DFT results

Crystal & Symmetry & Theory & Bulk modulus [GPa] \\
\hline
MgGaAlO4 & P4122 & r²SCAN & 206 \\